orthorhombic BaAl2Ga2 (space group Cmm2), periodic 2/2 multilayer / DFT (PBEsol) / mean Ga–neighbor distance (4 nearest neighbors): 2.648 Å